DFT results

Within r²SCAN, TaMo5HTe8 in P-1 is found to have a formation energy of -0.31 eV atom⁻¹.

Within r2SCAN+rVV10, Ba14CoHf12TaO42 in P3m1 is found to have a formation energy of -3.59 eV atom⁻¹.

Ba2SrI6 in P-62m was studied in AM05 (remark: doubtful: it includes the strain energy of another functional's geometry), where its formation energy equals -1.83 eV atom⁻¹.

Zr4N3 in P63/mmc was studied in GGA-PBEsol, where its formation energy equals -1.61 eV atom⁻¹.

Within r²SCAN, La3NiZn2 in Pnma is found to have a formation energy of -0.30 eV atom⁻¹.

BaFe2F7 in P-1 was studied in r2SCAN+U, where its formation energy equals -3.11 eV atom⁻¹.

Sc4ZnCd3Sn4 in Imm2 was studied in PET-MAD-S 1.6 (machine-learned potential), where its formation energy equals -0.38 eV atom⁻¹.

Within r²SCAN, Pd7Cu2 in C2/m is found to have a formation energy of -0.05 eV atom⁻¹.

Within r²SCAN, Li2NiSn2 in I41/amd is found to have a formation energy of -0.34 eV atom⁻¹.

Within vdW-DF2, TbB2 in P6/mmm is found to have a formation energy of -0.43 eV atom⁻¹.

Cs3BrI2 in P-3m1 was studied in SCAN (remark: doubtful: it includes the strain energy of another functional's geometry), where its formation energy equals -1.96 eV atom⁻¹.

Within r²SCAN, PbZrO4 in P21 is found to have a formation energy of -2.32 eV atom⁻¹.

GaMoO2 in C2/m was studied in r²SCAN, where its formation energy equals -1.62 eV atom⁻¹.

C15H11FO in Cc was studied in r2SCAN+rVV10, where its formation energy equals -0.12 eV atom⁻¹.

MnCo2AlC in P4/mmm was studied in r²SCAN, where its formation energy equals -0.10 eV atom⁻¹.

Within GGA-PBEsol, Ga2AlNSb2 in P3m1 is found to have a formation energy of 0.19 eV atom⁻¹.

KFeCr2O7(O2) in P21/m was studied in r2SCAN+U, where its formation energy equals -1.57 eV atom⁻¹.

Within r²SCAN, La9ScMg2 in P4/mmm is found to have a formation energy of -0.01 eV atom⁻¹.

Within r²SCAN, MnFeRhSi in F-43m is found to have a formation energy of -0.42 eV atom⁻¹.

ZrTa2O7 in C2/c was studied in r²SCAN, where its formation energy equals -3.27 eV atom⁻¹.

Within r²SCAN, PdNi6Cu2In3 in P3m1 (remark: doubtful: it includes the strain energy of another functional's geometry) is found to have a formation energy of 0.01 eV atom⁻¹.

Within PBE0, cubic Laves phase YbAl2 is found to have a formation energy of -0.38 eV atom⁻¹.

Within r²SCAN, Zr4N in Pm-3m is found to have a formation energy of -0.79 eV atom⁻¹.

Within HSE, KAuS2 in Cmcm is found to have a formation energy of -0.60 eV atom⁻¹.

Within r²SCAN, Sr2CoO4 in I4/mmm is found to have a formation energy of -2.29 eV atom⁻¹.

Within r2SCAN+D4, La2TlTe in Cmcm is found to have a formation energy of -1.21 eV atom⁻¹.

Within r²SCAN, Li2YScS4 in P2/m is found to have a formation energy of -2.06 eV atom⁻¹.

Within r2SCAN+rVV10, Pb5GeBr12 in C2/m is found to have a formation energy of -0.93 eV atom⁻¹.

Within vdW-DF2, MgCoSn2 in Cmcm is found to have a formation energy of 0.08 eV atom⁻¹.

Within r²SCAN, InGa4Bi5 in I-4m2 is found to have a formation energy of -0.02 eV atom⁻¹.

Within GGA-PBEsol, RbAgSe in P63/mmc is found to have a formation energy of -0.66 eV atom⁻¹.

Within r²SCAN, a random alloy of Nb0.75V0.25As2 in C2/m is found to have a formation energy of -0.55 eV atom⁻¹.